Simulation summary

MgScCu<sub>2</sub>Ga<sub>2</sub> (space group P-3m1)
functional: PET-OMAD-S (machine-learned potential)
lowest optical phonon frequency at Γ (imaginary shown as negative): 60.12 cm-1

CdZn<sub>4</sub>SSe<sub>4</sub> (space group R3m)
functional: MACE-MPA-0 (machine-learned potential)
lowest optical phonon frequency at Γ (imaginary shown as negative): 29.31 cm-1

Te<sub>4</sub>As<sub>3</sub>PI<sub>4</sub> (space group P3m1), +2.4% uniaxial strain along [1-100]
functional: rVV10
lowest optical phonon frequency at Γ (imaginary shown as negative): 56.23 cm-1

RbMgBiBr<sub>6</sub> (space group P312)
functional: AM05
remark: doubtful: it relaxed to a cell whose proportions differ from the given one's by over 8%
lowest optical phonon frequency at Γ (imaginary shown as negative): 11.87 cm-1